First-principles data

[DFT (r2SCAN)] Cs2LiPS4 (Fddd): formation energy = -1.21 eV per atom
[DFT (r2SCAN)] KTaB2O6 (Cm, No. 8): formation energy = -2.77 eV per atom
[r2SCAN+rVV10] CsYZn3Se5 (R3m, No. 160): formation energy = -1.28 eV per atom
[r2SCAN+D4] BiThO3(IO3) (Pbca, No. 61): formation energy = -1.96 eV per atom